DFT results

We ran PBEsol+DMFT on ZnLi$_3$Co$_8$Ge$_4$ (I4/mmm, #139) and found that its electronic heat capacity coefficient γ is 21.07 mJ/(mol K²).